{"compound": "β-Si3N4", "space_group": "P6_3/m", "system": "Ge_Si-Ge_Si", "method": "DFT-HSE06", "remark": "Ge_Si–Ge_Si(-4) has rearranged away from the named sites; Ge_Si–Ge_Si(-4) may not be converged; some electrons of Ge_Si–Ge_Si(-4) may be the host's own", "metastable (3-/4-) charge transition level above the VBM [eV]": 4.66, "metastable (3-/4-) charge transition level below the CBM [eV]": 1.11}